crystal	symmetry	method	result
B20 CoGe	-	SevenNet-l3i5 (machine-learned potential)	unit cell volume (8 atoms) 100.1 Å³; volume per atom 12.51 Å³
WTi3N4	P-3m1	DFT (LDA)	unit cell volume (8 atoms) 75.81 Å³; volume per atom 9.476 Å³
KCu2F5	C2/c	DFT (r2SCAN)	unit cell volume 447.4 Å³; number of formula units Z 4; volume per atom 13.98 Å³
Ag2Ba2Te2S	R-3m	DFT (PBE)	unit cell volume (hexagonal axes, Z = 3) 676.0 Å³
NiS2	Pnnm	r2SCAN+rVV10	unit cell volume (6 atoms) 92.52 Å³; volume per atom 15.42 Å³
AlB6N4Sb3	Cm	PET-MAD-S 1.6 (machine-learned potential)	unit cell volume 341.2 Å³; number of atoms in the cell 28; volume per atom 12.19 Å³
B3AsO6	C2	r2SCAN+rVV10	unit cell volume (20 atoms) 208.0 Å³
MgRuO4	P21/c	DFT (r2SCAN)	unit cell volume 128.3 Å³; number of atoms in the cell 12
Ca2AsCl	P4/mmm	MS0	unit cell volume 104.4 Å³; number of formula units Z 1
Hf3PtC2	P21/m	DFT (r2SCAN)	unit cell volume 175.0 Å³; number of atoms in the cell 12; volume per atom 14.58 Å³
MgHfPd2	Fm-3m	DFT (LDA)	unit cell volume 259.4 Å³; number of formula units Z 4
Fe10CoNi	P-1	DFT (PBEsol)	unit cell volume (12 atoms) 132.6 Å³; volume per atom 11.05 Å³
AcLaTl2SeS3	Pm	DFT (PBEsol)	unit cell volume (8 atoms) 238.0 Å³
Sr2AsF	R-3m	DFT (r2SCAN)	unit cell volume (hexagonal axes) 309.4 Å³; number of atoms in the cell 12; volume per atom 25.78 Å³
RbMoCl6	C2/c	r2SCAN+U+rVV10	unit cell volume 832.3 Å³; number of atoms in the cell 32
In3Al2N4As	Cm	DFT (PBEsol)	unit cell volume (Z = 2) 311.6 Å³